DFT results

Li4U3NpS8 in R-3m was studied in DFT-r2SCAN, where its unit-cell volume (hexagonal axes, Z = 3) equals 1021 Å³ and its volume per atom equals 21.28 Å³. Within PET-OMat-S (machine-learned potential), nickel palladium cobalt sulfide (NiPdCo4S8) in F-43m, cubic is found to have a unit-cell volume (56 atoms) of 847.0 Å³. Within DFT-HSE06, the Nb-Ni-Bi compound Nb6NiBi2 in P-62m, hexagonal is found to have a unit-cell volume (9 atoms) of 169.1 Å³. the V-Mo-Cr compound V2MoCr in F-43m, cubic was studied in DFT-r2SCAN, where its unit-cell volume (Z = 4) equals 212.2 Å³. CsRbBi2 in P212121 was studied in DFT-r2SCAN, where its unit-cell volume equals 794.7 Å³ and its number of formula units Z equals 4. C2MgSiZr4 in P-6m2, hexagonal was studied in DFT-r2SCAN, where its unit-cell volume equals 141.5 Å³, its number of atoms in the cell equals 8 and its volume per atom equals 17.69 Å³. Within DFT-PBEsol, cadmium gallium oxide (CdGa2O4) in I-4, tetragonal is found to have a unit-cell volume of 200.0 Å³ and a number of formula units Z of 2. ordered KCuSe0.5Te0.5 in P4mm, tetragonal was studied in DFT-PBEsol, where its unit-cell volume (6 atoms) equals 145.4 Å³. iron vanadium molybdenum oxide (FeVMoO7) in P21/c, monoclinic was studied in r²SCAN+U, where its unit-cell volume equals 764.8 Å³ and its number of atoms in the cell equals 40. Ir4P4TeS3 in R3 was studied in r²SCAN+D3(BJ)-ATM, where its unit-cell volume (hexagonal axes) equals 575.5 Å³ and its number of formula units Z equals 3. the Eu-La-Zn-In compound EuLaZnIn in Imm2, orthorhombic was studied in HSE12s, where its unit-cell volume equals 243.8 Å³ and its number of formula units Z equals 2. Within DFT-r2SCAN, NdNi2Sn2 in I4/mmm is found to have a unit-cell volume (10 atoms) of 202.3 Å³. Within DFT-PBE, strontium titanium ruthenium oxide (Sr2TiRuO6) in P4/mmm, tetragonal is found to have a unit-cell volume (10 atoms) of 122.6 Å³. Within DFT-PBEsol, sodium silver selenide (NaAgSe) in Cmme, orthorhombic is found to have a unit-cell volume (12 atoms) of 321.0 Å³. Within PET-OMat-S (machine-learned potential), tantalum carbide (Ta2C) in R-3m, rhombohedral is found to have a unit-cell volume (hexagonal axes) of 126.6 Å³, a number of atoms in the cell of 9 and a volume per atom of 14.07 Å³. the Nb-Os compound Nb8Os in I4/mmm, tetragonal was studied in PET-OMat-S (machine-learned potential), where its unit-cell volume (Z = 2) equals 320.2 Å³ and its volume per atom equals 17.79 Å³. Within PW91, yttrium scandium phosphide (YScP2) in P4/mmm, tetragonal is found to have a unit-cell volume (Z = 1) of 83.37 Å³ and a volume per atom of 20.84 Å³. Pd8Ag in I4/mmm was studied in EAM (force field), where its unit-cell volume (Z = 2) equals 268.6 Å³ and its volume per atom equals 14.92 Å³. half-Heusler HfPdSn was studied in DFT-HSE06, where its unit-cell volume equals 250.7 Å³, its number of formula units Z equals 4 and its volume per atom equals 20.89 Å³. CTe2 in P42/mnm, tetragonal was studied in HSE06+D3, where its unit-cell volume (Z = 2) equals 242.4 Å³. Within DFT-HSE06, InPSZn in R3m, rhombohedral is found to have a unit-cell volume (hexagonal axes) of 277.3 Å³, a number of formula units Z of 3 and a volume per atom of 23.11 Å³. alpha-cristobalite O2Si in P41212, tetragonal was studied in DFT (LDA), where its unit-cell volume (12 atoms) equals 169.2 Å³ and its volume per atom equals 14.10 Å³. the Pu-Ni-Ga compound PuNiGa in P-62m, hexagonal was studied in DFT-r2SCAN, where its unit-cell volume (Z = 3) equals 158.0 Å³ and its volume per atom equals 17.55 Å³. Within DFT-r2SCAN, the Hf-Os-Al compound Hf4Os5Al in P4/mmm, tetragonal is found to have a unit-cell volume (Z = 1) of 163.9 Å³.